We ran optB88-vdW on hexagonal WMoTe4 (space group No. 187) (+1.5% isotropic strain within the (0001) plane) and found that its cell volume per atom is 27.8 Å³ per atom.
We ran PET-OMAD-S (machine-learned potential) on O3-NaCoO2 (space group R-3m) (+0.5% biaxial strain in the (0001) plane) and found that its cell volume per atom is 9.4 Å³ per atom.